hexagonal CaIr3Ga2 intermetallic (P6/mmm); r2SCAN; N(EF) with SOC 0.73 per eV per atom
Ba2Ge (Fm-3m); r2SCAN; average Bader charge of Ba 1.13 e; average Bader charge of Ge -2.25 e